Simulation summary

| crystal | symmetry | case | method | remark | result |
|---|---|---|---|---|---|
| amorphous AlN | - | interstitial F | hybrid DFT (HSE06) | this method missed its lab check in oxides; a learned potential made the glass; only 3 of 6 sites gave a value | SD of vertical charge transition level from E_VBM across defect sites (q: 0 → -1) 0.17 eV |
| monoclinic Y4SnSb2Se | No. 10 | 121Sb Mössbauer spectrum | r2SCAN+rVV10 | - | average isomer shift relative to InSb 1.49 mm/s |
| rhombohedral Mg4Au3In | No. 166 | Mn on the Mg site (MnMg) (next to 5 Au, 3 In and 6 Mg), 6.25% Mn-doped | PBEsol+DMFT | - | maximum long-time d-shell magnetic moment in the paramagnetic phase 3.595 μ_B; largest instantaneous d-shell magnetic moment 3.708 μ_B |
| Na4Li(CN2)2(N3) | I4/mmm | - | DFT (r2SCAN) | - | density ρ 2.16 g/cc; decomposition energy ΔE_d (compound minus competing phases) 11 meV/atom; E_coh per atom 4.38 eV atom⁻¹ |
| orthorhombic Sr2AlSbTe5 | No. 36 | - | r2SCAN+rVV10 | - | average Sr Bader charge 1.49 e; average Al Bader charge 1.95 e; average Sb Bader charge 0.69 e; average Te Bader charge -1.13 e |
| tetragonal Mg2PdF6(110) slab | No. 136 | - | DFT (r2SCAN) | - | surface formation energy 0.69 J/m2 |
| hexagonal Co3Rh5 | No. 194 | - | DFT (r2SCAN) | - | incompressibility 248 GPa |
| tetragonal BiIn2Se4 | No. 126 | - | r2SCAN+rVV10 | - | average second-order on-site IFC of Bi atoms 83 N/m; average second-order on-site IFC of In atoms 140 N/m; average second-order on-site IFC of Se atoms 103 N/m |
| orthorhombic Mg5Rh3 | No. 65 | - | DFT (r2SCAN) | - | bare conduction-electron plasma energy E_p 3.75 eV; smallest eigenvalue of the unscreened plasma frequency tensor 2.95 eV; lowest volume plasmon energy E_p 14.15 eV; −ε′/ε″ (633 nm) 0.52; solar absorptivity of the opaque material 36 %; daylight transmittance of a 10 nm film 31 % |
| orthorhombic Sr3(Se2O5)(SeO3)Cl2 | No. 62 | - | hybrid DFT (HSE06) | - | calculated direct band gap 5.08 eV; calculated E_g^SOC 4.92 eV |
| orthorhombic AuAsS | No. 29 | ε_biax = +3% in the (001) plane | HSE06+D3 | - | lattice parameter a 8.277 angstrom; lattice constant b 5.974 angstrom; c lattice constant 5.593 angstrom; density ρ 7.300 g/cc; mean NN distance 2.312 angstrom; minimum distance from As to its nearest neighbors 2.263 angstrom |
| Sr2P4O12·6H2O | P-1 | (001) surface, ending in H over O, H, H and O | DFT (r2SCAN) | - | perpendicular relaxation of the outermost hydrogen atoms away from the slab's central plane -0.59 angstrom |
| rhombohedral Ge5Te6 | No. 166 | - | r2SCAN+rVV10 | - | calculated band gap 0.00 eV |
| trigonal InAl5As3Bi3 | No. 156 | - | SOGGA11-X | - | atomic volume 28.4 Å^3/atom |
| monoclinic Ba12CuAu5 | No. 12 | - | r2SCAN+rVV10 | - | heat of formation -0.41 eV atom⁻¹ |
| a-Te33.33O66.67 (at.%) | - | Cl on the O site (ClO) | hybrid DFT (HSE06) | this method failed its lab check; a learned potential made the glass; the carrier often lies away from the defect | standard deviation over sites of the 0/-1 transition level above the valence band edge 0.30 eV; standard deviation over sites of the +1/-1 transition level above the valence band edge 0.17 eV |
| tetragonal Fe4Ni2Pt | No. 123 | - | DFT (r2SCAN) | - | net magnetic moment μ 1.93 Bohr magnetons per atom |
| orthorhombic CmBr3 | No. 63 | - | r2SCAN+rVV10 | - | heat of formation -2.06 eV atom⁻¹ |
| cubic MnPdAuIn | No. 216 | - | DFT (r2SCAN) | - | heat of formation -0.41 eV atom⁻¹ |
| hexagonal Ti4NiGaC2 | No. 187 | - | DFT-PBEsol | - | atomic volume 12.6 Å^3/atom |
| In0.1875Al0.3125Ga0.5As/AlAs on AlAs(001) | - | - | HSE06+SOC | - | E_c(AlAs) - E_c(In0.1875Al0.3125Ga0.5As) -0.023 eV; E_v(In0.1875Al0.3125Ga0.5As) - E_v(AlAs) 0.476 eV; calculated band gap E_g of In0.1875Al0.3125Ga0.5As 1.540 eV; calculated band gap E_g of AlAs 1.992 eV |
| monoclinic TcO(SO4) | No. 15 | - | DFT (r2SCAN) | - | average Tc Bader charge 2.21 e; average S Bader charge 4.12 e; average O Bader charge -1.27 e |
| α-Li3BO3 | - | electrons in the conduction band | HSE06+SOC | - | thermopower S with 1e+18 carriers/cm³ at 900 K -597 uV/K; thermopower S with 1e+19 carriers/cm³ at 900 K -400 uV/K; thermopower S with 1e+20 carriers/cm³ at 900 K -210 uV/K; thermopower S with 1e+21 carriers/cm³ at 900 K -61 uV/K |
| tetragonal CaSc2Pd3 | No. 123 | - | DFT (r2SCAN) | - | R(450 nm) 38 %; R(550 nm) 47 %; R(633 nm) 58 %; R(650 nm) 62 % |